DFT results

C10H11NO4S (P-1) by r2SCAN+rVV10 → Pugh's ductility index (B/G) 2.14, vl 3.19 km/s, shear-wave speed cs 1.71 km/s, average acoustic velocity 1.91 km/s, Debye characteristic temperature 266 K, glass limit of κ_lat 0.80 W m-1 K-1
K2ScF5 (C2/m) by r2SCAN shifted to the HSE06 gap → RI at 589 nm (45° from the c axis) 1.43, index of refraction along b at a wavelength of 589 nm 1.44, refractive index at 589 nm in a direction 16° from the a axis 1.45
bridgmanite (MgSiO3) (Pnma), Pt substituting for Mg, 1 in 8 by DD-RSH-CAM → calculated width of the largest electronic gap close to EF 5.924 eV, calculated HOMO-LUMO gap 5.924 eV, total magnetization of the cell 2 μ_B, maximum site-projected spin moment 1.385 μ_B; vs observed: undoped MgSiO3 (enstatite, Pbca): band gap 8.8 eV (300 K, normal-incidence specular reflectance)
RbLi6NpO6 (R-3m) by r²SCAN → absolute local spin moment on Np including SOC 1.71 μ_B, net μ_spin (SOC) 1.88 μB per formula unit
Cu2MgSiTeSe3 (Cm) by r2SCAN + SOC (remark: The undoped crystal's own electrons and holes change the coefficient by 10 μV/K or more up to 10¹⁸ per cm³ at 900 K, and the second set's often at heavier doping and lower temperature too. Those values hang on the gap, and on giving electrons and holes the same relaxation time. r2SCAN usually makes a gap too narrow. HSE06 gives these bands a gap of 1.70 eV) → σ/τ (undoped, best-conducting axis, 600 K) 0.00013 ×10¹⁸ per Ω m s, σ/τ (undoped, best-conducting axis, 900 K) 0.0093 ×10¹⁸ per Ω m s, undoped σ/τ along the second-best conducting axis at 600 K 0.00011 ×10¹⁸ per Ω m s, undoped σ/τ along the second-best conducting axis at 900 K 0.0073 ×10¹⁸ per Ω m s, undoped electrical conductivity over relaxation time along the third principal axis at 600 K 8.6e-05 ×10¹⁸ per Ω m s, undoped electrical conductivity over relaxation time along the third principal axis at 900 K 0.0058 ×10¹⁸ per Ω m s
Al7BN8 (Cm), phosphorus at an interstitial site, in the growth that favours it most by r2SCAN with HSE06 band edges → formation energy with the Fermi level at midgap 4.27 eV
Al4C2SeS (I-4), hole transport by HSE06 + SOC → S at carrier concentration 1e+18 cm⁻³ and T = 300 K 577 μV/K, S at carrier concentration 1e+19 cm⁻³ and T = 300 K 383 μV/K, S at carrier concentration 1e+20 cm⁻³ and T = 300 K 210 μV/K, S at carrier concentration 1e+21 cm⁻³ and T = 300 K 90 μV/K
Zr3WN6 (Cmc21), holes by r2SCAN + SOC → S at carrier concentration 1e+18 cm⁻³ and T = 300 K 654 μV/K, S at carrier concentration 1e+19 cm⁻³ and T = 300 K 456 μV/K, S at carrier concentration 1e+20 cm⁻³ and T = 300 K 262 μV/K, S at carrier concentration 1e+21 cm⁻³ and T = 300 K 87 μV/K
Zn2InAl2 (I4/mmm), (100) surface, 7.9 Å film by PBEsol → specific surface energy 0.95 J m⁻²
Na2Cd3O4 (C2/m) by r²SCAN → electron effective mass along b 0.24 mₑ, electron effective mass me* at 18° from a 0.25 mₑ, effective mass of electrons at an angle of 18° to the normal of the ab plane 0.31 mₑ
KNa2TlBrCl3 (Pm), +3% biaxial strain in the (001) plane by r²SCAN → strain energy 4.373 meV/atom, mean in-plane stress σ∥ (positive = tensile) 0.808 GPa
Gd2Zr2O7 (gadolinium zirconate) (C2/m) by M08-SO → maximum site-projected spin moment 6.977 μ_B